DFT results

With PBEsol+DMFT, we obtain for W₂IrCu in I4/mmm a Sommerfeld coefficient γ of 10.708 mJ/(mol K²).
With PBEsol+DMFT, we obtain for Mn₃Rh in P-4m2 a Sommerfeld coefficient γ of 54.64 mJ/(mol K²).
With PBEsol+DMFT, we obtain for Ti6Mo2Al3Co in Cmmm a Sommerfeld coefficient γ of 29.35 mJ/(mol K²).
Calculations on HfNi₆As in P4/mmm with PBEsol+DMFT yield a Sommerfeld coefficient γ of 11.496 mJ/(mol K²).
With PBEsol+DMFT, we obtain for Ni₂SnSb in P-6m2 (+2.4% biaxial strain in the (0001) plane, other dimensions held) a Sommerfeld coefficient γ of 6.576 mJ/(mol K²).
Calculations on FeIr₅ in Cmmm (+2.4% uniaxial strain along [100]) with PBEsol+DMFT yield a Sommerfeld coefficient γ of 26.250 mJ/(mol K²).
Calculations on Ti₃TaC₂N₂ in R-3m with PBEsol+DMFT yield a Sommerfeld coefficient γ of 7.424 mJ/(mol K²).
Calculations on TiRu₂Ni in P4/mmm (on the lattice of WRu2Ni) with PBEsol+DMFT yield a Sommerfeld coefficient γ of 12.440 mJ/(mol K²).
Calculations on Fe6In2SnPb3 in Imm2 (at 9 GPa) with PBEsol+DMFT (remark: not the ground state) yield a Sommerfeld coefficient γ of 424.0 mJ/(mol K²).
Calculations on Mg4CuSe5 in Immm with PBEsol+DMFT yield a Sommerfeld coefficient γ of 7.45 mJ/(mol K²).
With PBEsol+DMFT, we obtain for AgCo₄ in I4/m a Sommerfeld coefficient γ of 104.15 mJ/(mol K²).
With PBEsol+DMFT, we obtain for Y₂MnZnC in P4/mmm a Sommerfeld coefficient γ of 45.370 mJ/(mol K²).
Calculations on BaYPdNiO₅ in P4mm (at 2.5 GPa) with PBEsol+DMFT yield a Sommerfeld coefficient γ of 15.804 mJ/(mol K²).
Calculations on LiRu₂B₂ in P4/mbm with PBEsol+DMFT yield a Sommerfeld coefficient γ of 6.860 mJ/(mol K²).
Calculations on Fe₃Pb₂Ge in P-6m2 with PBEsol+DMFT yield a Sommerfeld coefficient γ of 182.82 mJ/(mol K²).
Calculations on RhPdIn₂ in Fm-3m with PBEsol+DMFT yield a Sommerfeld coefficient γ of 5.012 mJ/(mol K²).
Calculations on VFeRhPt in Pmmm with PBEsol+DMFT yield a Sommerfeld coefficient γ of 31.160 mJ/(mol K²).
Calculations on MoAl₂ in Cmcm with PBEsol+DMFT yield a Sommerfeld coefficient γ of 2.568 mJ/(mol K²).
With PBEsol+DMFT, we obtain for Zr2NbN in P63/mmc (remark: doubtful: differences from other cells or methods may come from unequal k-meshes, smearings or other settings) a Sommerfeld coefficient γ of 8.248 mJ/(mol K²).
With PBEsol+DMFT, we obtain for V₃Ru₂Fe in P4/mmm (at 12 GPa) a Sommerfeld coefficient γ of 33.432 mJ/(mol K²).
Calculations on TaMoIrPt in Pmmm with PBEsol+DMFT yield a Sommerfeld coefficient γ of 5.268 mJ/(mol K²).
Calculations on nickel germanide (NiGe) in Pm-3m with PBEsol+DMFT yield a Sommerfeld coefficient γ of 2.574 mJ/(mol K²).
With PBEsol+DMFT, we obtain for Pt8NiPd in P4/m (-1.6% biaxial strain in the (001) plane) a Sommerfeld coefficient γ of 47.13 mJ/(mol K²).
With PBEsol+DMFT, we obtain for PtPdNi₄ in F-43m a Sommerfeld coefficient γ of 134.34 mJ/(mol K²).
Calculations on a (100) thin film of WPt₂Ni (about 10 Å thick ({110} on the underlying tetragonal axes)) with PBEsol+DMFT yield a Sommerfeld coefficient γ of 6.368 mJ/(mol K²).
Calculations on CoNi₂Se₄ in C2/m with PBEsol+DMFT yield a Sommerfeld coefficient γ of 13.510 mJ/(mol K²).
Calculations on Ir₃Co in I4/mmm with PBEsol+DMFT yield a Sommerfeld coefficient γ of 17.260 mJ/(mol K²).
With PBEsol+DMFT, we obtain for hexagonal GdPdAl(10-10) surface (12.4 Å film) a Sommerfeld coefficient γ of 5.067 mJ/(mol K²).
Calculations on AgCu₂GaS₄ in Fmm2 with PBEsol+DMFT (remark: doubtful: the k-mesh, or the interpolation on it, may be too coarse) yield a Sommerfeld coefficient γ of 16.568 mJ/(mol K²).
Calculations on Ta4Rh in I4/m with PBEsol+DMFT yield a Sommerfeld coefficient γ of 8.555 mJ/(mol K²).
Calculations on CoRh₃Sn₈ in P422 with PBEsol+DMFT yield a Sommerfeld coefficient γ of 16.73 mJ/(mol K²).
Calculations on ordered Ta₀.₅Nb₀.₅C in P-6m2 (at 10 GPa) with PBEsol+DMFT yield a Sommerfeld coefficient γ of 1.692 mJ/(mol K²).